[r²SCAN+rVV10] MgCd4Te5 (R3m): principal component of the electric field gradient at the magnesium site = 0.05 ×10²¹ V/m², asymmetry parameter η of the Mg EFG tensor = 0.00, unsigned quadrupole coupling constant (QCC) of Mg = 0.242 MHz, highest nuclear quadrupole resonance frequency of magnesium = 0.073 MHz
[DFT-r2SCAN] Fe2NiAl4 (I4/mmm): principal component of the electric field gradient at the iron site = 3.18 ×10²¹ V/m², asymmetry parameter η of the Fe EFG tensor = 0.09, principal component of the electric field gradient at the nickel site = 2.40 ×10²¹ V/m², asymmetry parameter η of the Ni EFG tensor = 0.00, unsigned quadrupole coupling constant (QCC) of Ni = 9.41 MHz, highest nuclear quadrupole resonance frequency of nickel = 4.71 MHz